{"compound": "monoclinic SrGa2BiAs", "space_group": "C2/m, no. 12", "method": "HSE06 with spin-orbit coupling", "band gap by HSE06 with spin-orbit coupling [eV]": 0.04, "inversion energy by HSE06 (negative if inverted) [eV]": -0.67}